Computed values

crystal; space group; method; result
Au1 Cu2 Ge1 Se4; I-42m; r2SCAN meta-GGA; "G-modulus 20.1 GPa; Young modulus 55.0 GPa; Poisson ratio (ν) 0.37; theoretical density 6.63 g/cm³; bulk modulus (K) 69.9 GPa; universal anisotropy index A^U 1.1"
C2H7N4SBr; P-1; HSE06 hybrid DFT; theoretical E_g 4.24 eV
Ag1 Ga1 Sc2; Fm-3m; DFT (PBEsol); E_form -0.50 eV/atom
C7H7FN2S; P21/c; r2SCAN+rVV10 shifted to the HSE06 gap; "direct optical absorption onset E_onset at 1 μm⁻¹ 4.50 eV; theoretical E_onset − E_g 0.03 eV; direct optical absorption onset E_onset at 10 μm⁻¹ 4.55 eV; linear absorption coefficient (direct transitions, 589 nm) 0.00 per μm; limiting efficiency of a 0.5-micrometre-thick solar cell based on the direct absorption spectrum 0.0 %"